First-principles data

crystal & space group & system & functional & binding energy relative to the valence band maximum [eV] \\
\hline
BaCuScSe3 & Cmcm, #63 & selenium 3d5/2 core state & HSE06 & 52.80 \\